Computed values

- RbNaIn2Te4 in P4/mcc: r2SCAN+rVV10 magnetic moment 0.00 μB per formula unit
- SiH4 in P21/c: r2SCAN+D3 magnetic moment 0.00 μB per formula unit
- Co3Bi in Cmcm: r2SCAN+rVV10 magnetic moment 0.00 μB per formula unit
- RaSrGe in Pnma: r2SCAN magnetic moment 0.00 μB per formula unit
- FeSiS in P21/c: PBE magnetic moment 0.00 μB per formula unit
- Ba2SrFeO6 in Fm-3m: r2SCAN magnetic moment 4.0 μB per formula unit
- YbAs in Fm-3m: vdW-DF2 magnetic moment 0.00 μB per formula unit
- Pd2InGa in P21: r2SCAN magnetic moment 0.00 μB per formula unit
- CoMn7B4 in Amm2: PBEsol (remark: doubtful; another spin order may be lower) magnetic moment 2.63 μB per formula unit
- rutile VO2 in P42/mnm: HSE12 magnetic moment 1.00 μB per formula unit
- TiCrSe2 in P-31m: r2SCAN (remark: doubtful; another spin order may be lower) magnetic moment 2.46 μB per formula unit
- PrH3 in P213: r2SCAN (remark: 4f moments left out) magnetic moment 0.00 μB per formula unit
- Ti2FeCo3 in R-3m: r2SCAN magnetic moment 4.66 μB per formula unit
- Cu6Sb in P4/mmm: r2SCAN magnetic moment 0.00 μB per formula unit
- BeFe2Si in P4/mmm: r2SCAN (remark: other calculations of this phase find no net moment) magnetic moment 1.32 μB per formula unit
- K2NaAs in Cmcm: HSE06 magnetic moment 0.00 μB per formula unit